Formula; Symmetry; Theory; Remark; Result
tetragonal Rb2NaIO5; I4mm; GGA-PBE; -; net magnetic moment 0.00 μB per formula unit
orthorhombic ScTeI; Pmmn; r2SCAN+D4; -; total spin moment 0.00 μB per formula unit
rhombohedral Rb2MoWBr12; R-3m; r2SCAN meta-GGA; another spin order may be lower; total magnetic moment 2.00 μB per formula unit
V2CrRuP4; Cmce; r2SCAN meta-GGA; -; magnetic moment 0.52 μB/formula unit
trigonal GeBrCl; P3m1; r2SCAN meta-GGA; -; total magnetic moment 0.00 μB per formula unit
orthorhombic LiNb3O6; Immm; r2SCAN+D4; -; total magnetic moment 0.00 μB/formula unit
orthorhombic BeTiSe3; Cmcm; r2SCAN+rVV10; -; magnetic moment 0.00 μB/formula unit
TlCoScCl6; C2; r2SCAN+U+rVV10; -; total magnetic moment 0.00 μB per formula unit
monoclinic LiFeZr2F11; C2/m; PBE+U; another spin order may be lower; net magnetic moment 4.00 μB per formula unit
orthorhombic K2CoFeO4; P2221; r2SCAN+U; -; net moment per formula unit 0.00 μB
orthorhombic Na2AuSb; Cmcm; HSE06 hybrid DFT; -; net moment m per formula unit 0.00 Bohr magnetons
tetragonal PrPd2In7; I4/mmm; r2SCAN meta-GGA; 4f moments left out; net moment 0.00 μB/formula unit
tetragonal ferrous oxide (FeO); I-4m2; r2SCAN+U; -; net magnetic moment 0.00 μB per formula unit
monoclinic ScZrGaAl; P2/m; r2SCAN meta-GGA; -; net magnetic moment 0.00 μB per formula unit
cubic InSCl; F-43m; r2SCAN+rVV10; -; net moment per formula unit 0.00 μB
orthorhombic CaCo4O5; Pbcn; r2SCANh; -; net moment m per formula unit 0.00 Bohr magnetons